First-principles data

1. YHf3Fe8 in R3m, No. 160: DFT-r2SCAN energy above hull 32 meV/atom, cohesive energy 5.21 eV/atom, states at Fermi level 0.52 per eV per atom, unenhanced Sommerfeld coefficient 14.6 mJ/(mol K²), density 9.89 g/cm³, formation energy with spin-orbit coupling -0.167 eV/atom
2. YCu4P3 in P4/mmm: DFT-r2SCAN energy above hull 64 meV/atom, cohesive energy 4.24 eV/atom, states at Fermi level 0.14 per eV per atom, unenhanced Sommerfeld coefficient 2.72 mJ/(mol K²), density 6.22 g/cm³
3. cubic antiperovskite La3AlN: r²SCAN+rVV10 energy above hull 0.0 meV/atom, cohesive energy 5.15 eV/atom, states at Fermi level 0.46 per eV per atom, unenhanced Sommerfeld coefficient 5.40 mJ/(mol K²), density 5.79 g/cm³
4. Sr3Au4 in R-3, No. 148: DFT-r2SCAN energy above hull 21 meV/atom, cohesive energy 3.52 eV/atom, states at Fermi level 0.41 per eV per atom, unenhanced Sommerfeld coefficient 6.79 mJ/(mol K²), density 9.28 g/cm³, formation energy with spin-orbit coupling -0.771 eV/atom
5. Pd3Pt2Cu4 in C2/m, No. 12: DFT-r2SCAN energy above hull 20 meV/atom, cohesive energy 4.48 eV/atom, states at Fermi level 0.61 per eV per atom, unenhanced Sommerfeld coefficient 12.87 mJ/(mol K²), density 13.1 g/cm³, formation energy with spin-orbit coupling -0.115 eV/atom
6. FeNi9Sb2 in P4/mmm, No. 123: DFT-r2SCAN energy above hull 41 meV/atom, cohesive energy 4.39 eV/atom, states at Fermi level 0.79 per eV per atom, unenhanced Sommerfeld coefficient 22.4 mJ/(mol K²), density 9.53 g/cm³, formation energy with spin-orbit coupling -0.087 eV/atom
7. Y3Pt4Al4 in Immm, No. 71: DFT-r2SCAN energy above hull 14 meV/atom, cohesive energy 5.71 eV/atom, states at Fermi level 0.59 per eV per atom, unenhanced Sommerfeld coefficient 15.3 mJ/(mol K²), density 9.21 g/cm³, formation energy with spin-orbit coupling -1.205 eV/atom
8. BaTaS3 in P63/mmc, No. 194: DFT-r2SCAN energy above hull 14 meV/atom, cohesive energy 5.53 eV/atom, states at Fermi level 0.23 per eV per atom, unenhanced Sommerfeld coefficient 2.75 mJ/(mol K²), density 5.82 g/cm³, formation energy with spin-orbit coupling -1.753 eV/atom [experimental value: density 5.8 g/cm³ (hexagonal, BaVS3 type)]
9. FeNi4Pt4 in I4/mmm: DFT-r2SCAN energy above hull 68 meV/atom, cohesive energy 5.24 eV/atom, states at Fermi level 0.67 per eV per atom, unenhanced Sommerfeld coefficient 14.22 mJ/(mol K²), density 15.08 g/cm³, formation energy with spin-orbit coupling -0.126 eV/atom
10. PdAu4In2 in Cmmm, No. 65: DFT-r2SCAN energy above hull 19 meV/atom, cohesive energy 3.47 eV/atom, states at Fermi level 0.36 per eV per atom, unenhanced Sommerfeld coefficient 5.95 mJ/(mol K²), density 13.8 g/cm³, formation energy with spin-orbit coupling -0.246 eV/atom
11. NbVSi in Pnma, No. 62: DFT-r2SCAN energy above hull 0.0 meV/atom, cohesive energy 5.97 eV/atom, states at Fermi level 0.38 per eV per atom, unenhanced Sommerfeld coefficient 2.70 mJ/(mol K²), density 6.50 g/cm³
12. ScGe in I41/amd: DFT-r2SCAN energy above hull 24 meV/atom, cohesive energy 4.82 eV/atom, states at Fermi level 0.75 per eV per atom, unenhanced Sommerfeld coefficient 3.52 mJ/(mol K²), density 5.12 g/cm³
13. Hf2TiIn3 in Cmmm: DFT-r2SCAN energy above hull 0.0 meV/atom, cohesive energy 4.36 eV/atom, states at Fermi level 0.51 per eV per atom, unenhanced Sommerfeld coefficient 7.26 mJ/(mol K²), density 10.03 g/cm³, formation energy with spin-orbit coupling -0.266 eV/atom
14. Y8Al in I4/mmm: DFT-r2SCAN energy above hull 108 meV/atom, cohesive energy 4.07 eV/atom, states at Fermi level 1.06 per eV per atom, unenhanced Sommerfeld coefficient 22.59 mJ/(mol K²), density 4.38 g/cm³
15. ZnAl8 in I4/mmm, No. 139: DFT-r2SCAN energy above hull 19 meV/atom, cohesive energy 3.34 eV/atom, states at Fermi level 0.32 per eV per atom, unenhanced Sommerfeld coefficient 6.75 mJ/(mol K²), density 3.29 g/cm³
16. Y2AuZn3 in Fmmm, No. 69: DFT-r2SCAN energy above hull 13 meV/atom, cohesive energy 3.27 eV/atom, states at Fermi level 0.59 per eV per atom, unenhanced Sommerfeld coefficient 8.34 mJ/(mol K²), density 7.81 g/cm³, formation energy with spin-orbit coupling -0.603 eV/atom